Simulation summary

Ag2Sb2S5 in P-1 by r2SCAN shifted to the HSE06 gap -> calculated absorption threshold measured from the band-gap energy 0.75 eV, optical absorption edge at 10 μm⁻¹ (direct transitions only) 2.00 eV, limiting efficiency of a 0.5-micrometre-thick solar cell based on the direct absorption spectrum 13.8 %